First-principles data

Within r2SCAN, CaPdAl (space group Pbcm) is found to have a plasma energy ħω_p of 3.8 eV, a vF,rms of 0.58 ×10⁶ m/s, an ω_log of 17 meV, a coupling-weighted RMS phonon energy of 21 meV, a λ⟨(ħω)²⟩ of 110 meV² and a median phonon energy weighted by α²F(ω)/ω of 16 meV.
Sc2ZrAlN (space group P4/mmm) was studied in PBEsol, where its volume per atom equals 16.8 Å3/atom.
CuF3 (space group C2/m) was studied in r²SCAN+rVV10, where its net magnetic moment μ equals 0.00 μB/atom.
CuBiO3 (space group P21/c) was studied in r2SCAN, where its hole eff. mass (directional harmonic avg.) equals 1.488 m_e.
Within r2SCAN, SrRh2GeP (space group I4mm) is found to have a colour parameter L* of 74, an a* value of 1, a color parameter b* of 7 and a CIELAB chroma C* of 7.
Within HSE06, AgBi2S3Cl (space group P21/m) is found to have a theoretical Eg (direct) of 1.95 eV, a theoretical band gap including spin-orbit coupling of 1.16 eV and a theoretical Eg^dir (with SOC) of 1.35 eV.
W3Hg (space group Pm-3n) was studied in SevenNet-0 (machine-learned potential), where its lowest zone-centre optic mode frequency (negative when imaginary) equals 20.48 cm⁻¹.
Sn3S2Te4 (space group P3m1) was studied in vdW-DF3-opt2, where its formation enthalpy equals -0.18 eV atom⁻¹.
Within r²SCAN+rVV10, Cmcm Nb2B3(010) on C2/c Ta2O5(111) (remark: this method failed a lab check: work of separation) is found to have an interfacial work of separation of 2.66 J m-2.
Within r²SCAN with HSE06 band edges, an Ag-on-Hg antisite (AgHg) in AgHg2GaS4 (space group I-42m) (at the chemical potential limit most favorable to the defect) is found to have a formation energy with the Fermi level at midgap of 0.38 eV.
Sc4Al3GaO12 (space group P-1) was studied in r²SCAN+rVV10, where its formation enthalpy equals -3.48 eV atom⁻¹.
LaNi4Ag (space group F-43m) was studied in HSE06, where its formation enthalpy equals -0.12 eV atom⁻¹.